Simulation summary

Crystal, Space group, Theory, Result
α-CO, -, HSE06+D3, unit cell volume (8 atoms) 176.3 Å³
Hg3PbTe4, Pm-3m, TM, unit-cell volume 231.2 Å³; number of atoms in the cell 8
Eu4PtPd, C2/m, PET-OMat-S (machine-learned potential), conventional cell volume (12 atoms) 421.1 Å³
NbFe4Au, F-43m, r2SCAN+rVV10, unit cell volume 320.6 Å³; number of atoms in the cell 24; volume per atom 13.36 Å³
LiBe6, R-3, DFT (r2SCAN), "volume of the unit cell (hexagonal axes, Z = 3) 178.7 Å³; volume per atom 8.510 Å³"
PbBeF6, P21/c, DFT (r2SCAN), unit cell volume (Z = 4) 483.5 Å³
AuCuGe4P4, P2/c, DFT (PBEsol), unit cell volume (20 atoms) 361.0 Å³
Pd2MnSn, Fm-3m, DFT (r2SCAN), unit cell volume 260.8 Å³; number of formula units Z 4
TmPO4, I41/amd, optB86b-vdW, unit cell volume 278.2 Å³; number of formula units Z 4
TiTa2O7, Imma, r2SCAN+rVV10, cell volume V 1053 Å³; number of formula units Z 8
CrFeNi2, I4/mmm, DFT (r2SCAN), unit cell volume 182.7 Å³; number of formula units Z 4
Zr2GaC, R3m, r2SCAN+SOC, cell volume (hexagonal axes) 204.4 Å³; number of atoms in the cell 12; volume per atom 17.04 Å³
O'3-NaNiO2, -, HSE06+D3, cell volume 75.36 Å³; number of formula units Z 2
Mg6Ir2Zn, P42/mnm, DFT (r2SCAN), conventional cell volume 302.8 Å³; number of atoms in the cell 18
Ga3AlAs4, P3m1, DFT (r2SCAN), unit-cell volume 182.3 Å³; number of formula units Z 1; volume per atom 22.78 Å³
LiPd2As, Fm-3m, DFT (r2SCAN), cell volume 225.8 Å³; number of formula units Z 4
U2Cu4P5, I4/mmm, PBEsol+D3(BJ), cell volume V (22 atoms) 317.3 Å³
Mn4Cu3Sn, R-3m, DFT (r2SCAN), "unit-cell volume (hexagonal axes, 24 atoms) 345.4 Å³"
Sc4PdNi2Zn, R-3m, DFT (r2SCAN), "unit cell volume (hexagonal axes, 24 atoms) 405.3 Å³"
YGaAl2, P4/mmm, MS-B86bl, cell volume (4 atoms) 77.16 Å³
CaRhPtSi2, I-4m2, SevenNet-l3i5 (machine-learned potential), unit cell volume (Z = 2) 172.7 Å³; volume per atom 17.27 Å³
Sr3Ag2Sn2P4, P-3m1, AM05, unit cell volume (11 atoms) 264.6 Å³
K8H2(OH), P4/nmm, r2SCAN+rVV10, volume of the conventional unit cell (24 atoms) 1048 Å³
ordered Ba0.5Sr0.5AgZn, P-3m1, DFT (r2SCAN), unit-cell volume 164.4 Å³; number of atoms in the cell 6
AlRh2Si, P4/mmm, rSCAN, unit cell volume 53.00 Å³; number of formula units Z 1
Y2Fe8Co9, P6/mmm, DFT (r2SCAN), volume of the conventional unit cell (19 atoms) 249.8 Å³; volume per atom 13.15 Å³
calcite-type GaBO3, R-3c, DFT (r2SCAN), unit cell volume (hexagonal axes) 257.1 Å³; number of atoms in the cell 30
Na2LiGaI4, I4/mmm, SCAN, unit cell volume (16 atoms) 521.4 Å³
Li3Zn, I4/mmm, DFT (PBEsol), unit cell volume 127.1 Å³; number of atoms in the cell 8; volume per atom 15.88 Å³
HfRe2, P63/mmc, WC, unit-cell volume 204.0 Å³; number of formula units Z 4
CdS, Pmmn, DFT (r2SCAN), unit cell volume 332.5 Å³; number of atoms in the cell 12; volume per atom 27.71 Å³
MgCdSn2P2As2, P1, DFT (PBEsol), conventional cell volume (8 atoms) 210.1 Å³